Formula	Symmetry	System	Functional	Deformation potential E_def of the valence band [eV]
Li2SrGeTe4	I-42m	-	strained cells' levels (r²SCAN, without spin-orbit coupling)	0.6
Tl2Ag2SnTe4	Fmm2, #42	-	strained cells' levels (r²SCAN, without spin-orbit coupling)	1.8
PbS2	P2	temperature: 300, bands: hse06, carriers: holes, doping: 19	strained cells' levels (r²SCAN, without spin-orbit coupling)	3.0